Calculated properties

## La2Pd3CuSi4 [P-4m2]
PBEsol results
remark: doubtful
near-Fermi-level density of states (DOS, window half-width ≈ 0.2 eV): 0.475 states/eV per atom

## WTi2S6 (tungsten titanium sulfide) [#162]
PBEsol results
near-Fermi-level density of states (DOS, window half-width ≈ 0.2 eV): 0.627 states/eV per atom
maximum site-projected spin moment: 0.642 μB

## Al2B [P-3m1], on the lattice of Al2C
BEEF-vdW results
near-Fermi-level density of states (DOS, window half-width ≈ 0.2 eV): 0.359 states/eV per atom
Fermi-surface average of vF: 8.854 10⁵ m/s

## MgRh2B2 [I4/mmm]
PBEsol results
near-Fermi-level density of states (DOS, window half-width ≈ 0.2 eV): 0.141 states/eV per atom
VRH shear modulus G: 94.44 GPa
polycrystalline Young's modulus (Hill): 246.1 GPa
elastic modulus C11: 324.9 GPa
elastic modulus C12: 197.4 GPa
elastic modulus C13: 144.2 GPa